Formula & Space group & Case & Theory & Remark & Result \\
\hline
RuNi$_{3}$Ca$_{2}$Si$_{4}$ & P-4m2, #115 & - & r²SCAN & - & elastic modulus c$_{11}$ 213 GPa; elastic modulus c$_{12}$ 78.7 GPa; elastic modulus c$_{13}$ 93.8 GPa; elastic modulus c$_{33}$ 177 GPa; elastic modulus c$_{44}$ 77.6 GPa; elastic modulus c$_{66}$ 76.8 GPa \\
Pt$_{4}$La$_{2}$GeAs$_{3}$ & P-4m2, #115 & - & r²SCAN & - & N(E$_{F}$) with SOC 0.38 per eV per atom \\
Ba2Be2PuO6 & R-3m & - & r2SCAN shifted to the HSE06 gap & - & ordinary index n$_{o}$ at 589 nm (E ⊥ c) 1.91; index of refraction for c-polarized light (589 nm) 1.96 \\
laitakarite (Bi$_{4}$Se$_{2}$S) & - & - & r2SCAN+rVV10, from the Fermi surface & - & ⟨ω$_{p}$⟩ 1.12 eV \\
gamma-C2S & - & - & r2SCAN+U & - & net spin moment 0.00 μB per atom \\
(112)-oriented Y$_{2}$LaGe$_{4}$ surface & Immm, #71 & - & r²SCAN & - & surface formation energy 0.84 J/m^2 \\
BaSr3Ir2 & C2/m & - & r2SCAN+rVV10 & - & V/N 38.3 Å³ per atom \\
SnAuPdNi & F-43m, #216 & - & r²SCAN & - & computed band-gap energy (incl. SOC) 0.00 eV \\
rhombohedral chromium trichloride & - & - & r2SCAN+U+rVV10 and HSE06 & - & highest longitudinal-optic (LO) polar mode frequency 394 1/cm \\
yttrium titanium oxysulfide & I4/mmm, #139 & - & r2SCAN+SOC & The undoped crystal's own electrons and holes change the coefficient by 10 μV/K or more up to 10¹⁸ per cm³ at 900 K, and the second set's often at heavier doping and lower temperature too. Those values hang on the gap, and on giving electrons and holes the same relaxation time. r2SCAN usually makes a gap too narrow. HSE06 gives these bands a gap of 1.91 eV & undoped electrical conductivity over relaxation time at 600 K 0.00022 ×10¹⁸ per Ω m s; undoped electrical conductivity over relaxation time at 900 K 0.013 ×10¹⁸ per Ω m s \\
GaAg$_{5}$Mn$_{2}$ & Pbam, #55 & - & MS0 & not the ground state & net spin moment 1.07 μB per atom \\
Ti3Ni2Ir2 & C2/m & 193Ir Mössbauer spectrum & r²SCAN & - & Ir isomer shift δ (vs. Ir metal) 1.55 mm/s \\
ZnRh$_{2}$ & Cm, #8 & - & r²SCAN & - & elastic modulus c$_{46}$ 10.6 GPa \\
URuSb & P-62m & Ir substituting for Ru (next to 3 Sb and 6 U), 1 in 9 & PBEsol & - & cell parameter a 7.274 Å; unit-cell edge length c 3.942 Å; average distance from the dopant site to its 9 nearest neighbors 2.895 Å; ΔV$_{atom}$/V$_{atom}$ 0.344 % \\
La2Au2SnGe & P3m1 & - & r²SCAN & - & ε$_{1}$ at 633 nm -1.5; imaginary relative permittivity (2nk) at 633 nm 18 \\
Cs2HfO3 & Cmcm & - & MACE-MPA-0 (machine-learned potential) & - & enthalpy of formation -2.63 eV/atom \\